Pm-3m HoTl(110) on P6/mmm YGa2(0001) was studied in r2SCAN+rVV10, where its work of separation equals 2.26 J/m², its shortest distance across equals 2.86 Å and its contact potential equals -0.468 eV.

Within r2SCAN+rVV10, Cr(110) deposited on LaOBr(001) (matlockite structure) (remark: this method failed a lab check: a work of adhesion's change between two substrates) is found to have a work of separation of 0.590 J/m², a work of adhesion (at most twice the metal's surface energy) of 0.590 J/m² and a contact angle of 144 degrees.

hexagonal WSe2(0001) with an orthorhombic Cu3Sn(100) overlayer was studied in r2SCAN+rVV10 (remark: this method failed a lab check: work of separation), where its work of separation equals 0.409 J/m².

Within r2SCAN+rVV10, Pd(001) deposited on ZnTiO3(10−14) (ilmenite structure) (remark: this method failed a lab check: a work of adhesion's change between two substrates) is found to have a work of separation of 1.26 J/m², a work of adhesion (at most twice the metal's surface energy) of 1.26 J/m² and a contact angle of 114 degrees.

Cmcm TiSi2(010) on F-43m BAs(110) was studied in r2SCAN+rVV10 (remark: this method failed a lab check: work of separation), where its work of separation equals 2.19 J/m².

Within r2SCAN+rVV10, Fm-3m Xe(111) on P21 HfZrO4(001) [ferroelectric hafnia (100)] is found to have a work of separation of 0.208 J/m², a shortest distance across of 3.55 Å and an interface dipole of -0.339 eV.

Within r2SCAN+rVV10, cubic AlP(110) with a cubic La(100) overlayer (remark: this method failed a lab check: work of separation) is found to have a work of separation of 1.98 J/m².

C2/c Ta2O5(100) on F-43m SiC(110) was studied in r2SCAN+rVV10, where its work of separation equals 2.05 J/m², its shortest distance across equals 1.68 Å and its interface dipole equals 0.20 eV.

Within r2SCAN+rVV10, InSe(0001) (P6_3/mmc) with a t-HfO2(100) overlayer, fit 2 is found to have a work of separation of 0.503 J/m², a shortest distance across of 3.00 Å and an interface dipole of 0.310 eV.

chalcopyrite MgGeAs2(100) with an orthorhombic AlInN2(100) [wurtzite (11-20)] overlayer was studied in r2SCAN+rVV10, where its work of separation equals 1.67 J/m², its shortest distance across equals 1.86 Å and its interface dipole equals 0.41 eV.

orthorhombic RuSb2(010) with an α-CaF2(111) overlayer was studied in r2SCAN+rVV10, where its work of separation equals 0.264 J/m², its shortest distance across equals 3.21 Å and its interface dipole equals -0.0366 eV.

hexagonal Ti2AlC(0001) with a 3C-Ag(111) overlayer was studied in r2SCAN+rVV10, where its work of separation equals 3.29 J/m², its shortest distance across equals 2.62 Å and its contact potential equals -0.36 eV.

Within r2SCAN+rVV10, orthorhombic ZnSb(010) with a cubic PbS(110) overlayer is found to have a work of separation of 0.572 J/m² and a shortest distance across of 2.29 Å.

cubic ZnAl2O4(110) with a tetragonal HgCdTe2(100) [zincblende (110)] overlayer was studied in r2SCAN+rVV10, where its work of separation equals 0.53 J/m², its shortest distance across equals 2.18 Å and its interface dipole equals -0.76 eV.

Within r2SCAN+rVV10, Fm-3m ZrO2(111) on R-3m LiRhO2(0001) is found to have a work of separation of 0.61 J/m², a shortest distance across of 1.99 Å and an interface dipole of 0.69 eV.

Within r2SCAN+rVV10, monoclinic NbSb2(10-1) with a face-centered cubic Pd(111) overlayer is found to have a work of separation of 2.57 J/m², a shortest distance across of 2.46 Å and a contact potential of 0.483 eV.

Au(111) deposited on NaTaO3(120) (orthorhombic perovskite structure) was studied in r2SCAN+rVV10 (remark: this method failed a lab check: a work of adhesion's change between two substrates), where its work of separation equals 0.43 J/m², its work of adhesion (at most twice the metal's surface energy) equals 0.43 J/m² and its contact angle equals 130 degrees.

Within r2SCAN+rVV10, P6/mmm YCu5(10-10) on I4/mmm Sr4P2O(101) (remark: this method failed a lab check: work of separation) is found to have a work of separation of 1.40 J/m².

hexagonal La(0001) with a hexagonal PtSn(10-10) overlayer was studied in r2SCAN+rVV10, where its work of separation equals 2.65 J/m², its shortest distance across equals 3.02 Å and its contact potential equals 1.13 eV.

chalcopyrite AgGaTe2(101) with a delafossite PtCoO2(01-12) overlayer was studied in r2SCAN+rVV10 (remark: this method failed a lab check: work of separation), where its work of separation equals 0.98 J/m².

P63/mmc Mg(0001) on P6422 TaSi2(0001) was studied in r2SCAN+rVV10, where its work of separation equals 2.11 J/m², its shortest distance across equals 2.55 Å and its contact potential equals -0.453 eV.

Within r2SCAN+rVV10, cubic BaTe(100) with a triclinic HfZrO4(001) [baddeleyite (001)] overlayer is found to have a work of separation of 0.94 J/m², a shortest distance across of 2.70 Å and an interface dipole of 0.99 eV.

P4/mmm PdHg(111) on Fm-3m CaO(100) was studied in r2SCAN+rVV10 (remark: this method failed a lab check: work of separation), where its work of separation equals 0.98 J/m².

tetragonal CuGaSe2(101) with a cubic SrZrO3(110) overlayer was studied in r2SCAN+rVV10, where its work of separation equals 0.619 J/m², its shortest distance across equals 1.84 Å and its interface dipole equals -0.697 eV.

Within r2SCAN+rVV10, cubic BP(110) with an orthorhombic Au2O3(010) overlayer is found to have a work of separation of 3.35 J/m², a shortest distance across of 1.35 Å and an interface dipole of 0.480 eV.

tetragonal AlGaAs2(100) [zincblende (110)] with a tetragonal CuAlSe2(110) overlayer was studied in r2SCAN+rVV10, where its work of separation equals 1.53 J/m², its shortest distance across equals 2.34 Å and its interface dipole equals 0.09 eV.

Within r2SCAN+rVV10, pyrochlore Gd2Sn2O7(110) with a body-centered cubic Na(110) overlayer (remark: this method failed a lab check: work of separation) is found to have a work of separation of 1.35 J/m².

Within r2SCAN+rVV10, rhombohedral Ga7Te10(01-12) with a monoclinic SrBi2O4(100) overlayer is found to have a work of separation of 0.39 J/m², a shortest distance across of 1.79 Å and an interface dipole of -1.26 eV.

orthorhombic MoO3(100) with a trigonal SnSe2(0001) overlayer was studied in r2SCAN+rVV10, where its work of separation equals 0.176 J/m², its shortest distance across equals 3.08 Å and its interface dipole equals -0.661 eV.

Cu3Au(111) deposited on LaAlO3(10−10) (rhombohedral perovskite structure) was studied in r2SCAN+rVV10 (remark: this method failed a lab check: a work of adhesion's change between two substrates), where its work of separation equals 0.900 J/m², its work of adhesion (at most twice the metal's surface energy) equals 0.899 J/m² and its contact angle equals 117 degrees.

Within r2SCAN+rVV10, orthorhombic AlInN2(010) [wurtzite (10-10)] with a hexagonal AlN(11-20) overlayer is found to have a work of separation of 1.86 J/m², a shortest distance across of 1.62 Å and an interface dipole of -0.16 eV.

R-3m CuInO2(01-12) on P42/mnm MgH2(110) was studied in r2SCAN+rVV10, where its work of separation equals 0.948 J/m², its shortest distance across equals 1.86 Å and its interface dipole equals 0.0537 eV.